Compound & Symmetry & Theory & Result \\
\hline
Sc2GeTe & R-3m & r2SCAN+rVV10 & cell volume V (hexagonal axes, 12 atoms) 277.4 Å³; volume per atom 23.12 Å³ \\
tetragonal TaCu$_3$Zn$_2$ intermetallic & P4/mmm & r2SCAN+SOC & conventional cell volume (Z = 1) 79.35 Å³; volume per atom 13.23 Å³ \\
KBiSnCl6 & P42nm & r2SCAN+rVV10 & cell volume V 581.9 Å³; number of atoms in the cell 18 \\
zircon-type gadolinium orthovanadate & - & DFT-PBEsol & unit cell volume (Z = 4) 325.7 Å³ \\
rhombohedral CaLa$_2$Ir intermetallic & R3m & r2SCAN+SOC & unit cell volume (hexagonal axes) 455.7 Å³; number of atoms in the cell 12; volume per atom 37.98 Å³ \\
LaAgSi & I41md & DFT-PBEsol & cell volume (Z = 4) 275.5 Å³ \\
α-NaHg & - & PET-OMAD-S (machine-learned potential) & unit-cell volume (16 atoms) 393.0 Å³; volume per atom 24.56 Å³ \\
Ta4CN & P21/m & DFT-r2SCAN & unit cell volume 163.0 Å³; number of atoms in the cell 12; volume per atom 13.58 Å³ \\
monoclinic iron titanium tantalum oxide (FeTi$_3$TaO$_{10}$) & C2/m & r2SCAN+U & cell volume V (60 atoms) 710.4 Å³; volume per atom 11.84 Å³ \\
orthorhombic columbium & Pnma & DFT-r2SCAN & cell volume V (12 atoms) 217.0 Å³ \\
rhombohedral calcium monoselenide & R3m & DFT-PBEsol & unit cell volume (hexagonal axes) 308.5 Å³; number of atoms in the cell 12 \\
monoclinic ordered In$_{0.5}$Ga$_{0.5}$N & C2/m & GFN1-xTB (tight binding) & unit-cell volume (8 atoms) 100.6 Å³; volume per atom 12.57 Å³ \\
Ag3PSe4 & P-43m & rSCAN & volume of the conventional unit cell (Z = 1) 201.4 Å³; volume per atom 25.18 Å³ \\
monoclinic O1 S5 Ti4 & C2 & DFT-PBEsol & cell volume 315.0 Å³; number of atoms in the cell 20; volume per atom 15.75 Å³ \\
tetragonal As2 Cr3 O2 Sr2 & I$\bar{4}$m2 & DFT-PBEsol & unit-cell volume 288.1 Å³; number of atoms in the cell 18 \\
rhombohedral Fe$_3$CoAl intermetallic & R$\bar{3}$m & DFT-r2SCAN & unit cell volume (hexagonal axes) 352.8 Å³; number of atoms in the cell 30; volume per atom 11.76 Å³ \\
B2AlP2As & P3m1 & PET-MAD-S 1.6 (machine-learned potential) & unit cell volume (6 atoms) 90.61 Å³ \\
trigonal Al2 As7 Ga6 N1 & P3m1 & DFT-PBEsol & unit cell volume (16 atoms) 340.1 Å³ \\
ZrRuO4 & I41md & DFT-r2SCAN & conventional cell volume 282.5 Å³; number of formula units Z 4 \\
HfNbO4 & C2/m & PET-OMat-S (machine-learned potential) & unit cell volume 341.2 Å³; number of formula units Z 4 \\
tetragonal ScLa$_2$Y intermetallic & P4/mmm & DFT (LDA) & conventional cell volume (Z = 1) 121.0 Å³ \\
orthorhombic zirconium copper carbide (Zr$_2$CuC) & Cmcm & DFT-r2SCAN & cell volume 249.3 Å³; number of formula units Z 4 \\
monoclinic In4 P6 S18 & P2$_1$/c & r2SCAN0 & unit cell volume 1312 Å³; number of formula units Z 2; volume per atom 23.43 Å³ \\
monoclinic Al2 Br1 Cl1 Te2 & Cm & BLYP+D3 & unit-cell volume 392.3 Å³; number of atoms in the cell 12; volume per atom 32.69 Å³ \\
orthorhombic TaMo$_2$ intermetallic & Cmmm & PET-OMAD-S (machine-learned potential) & cell volume V (Z = 4) 191.8 Å³ \\
orthorhombic Sc$_3$Ru$_2$Co intermetallic & Cmmm & PET-OMat-S (machine-learned potential) & conventional cell volume 193.8 Å³; number of atoms in the cell 12; volume per atom 16.15 Å³ \\
tetragonal lutetium molybdenum oxide (Lu$_2$MoO$_6$) & I$\bar{4}$2m & DFT-r2SCAN & unit cell volume (Z = 2) 242.5 Å³ \\
tetragonal Zr$_6$PtGa intermetallic & P4/mmm & DFT-r2SCAN & unit cell volume (8 atoms) 162.7 Å³ \\
Na3LiSr2Se4 & Cm & DFT-r2SCAN & unit-cell volume 536.0 Å³; number of formula units Z 2 \\
tetragonal calcium iron platinum silicide (CaFePtSi$_2$) & I$\bar{4}$m2 & DFT-PBEsol & unit cell volume 157.9 Å³; number of formula units Z 2 \\
NaAl3Si2F18 & P-3m1 & DFT-r2SCAN & cell volume 346.6 Å³; number of atoms in the cell 24 \\
Cd3Ga3Te2SeI3 & P31m & rVV10 & unit-cell volume (12 atoms) 400.2 Å³ \\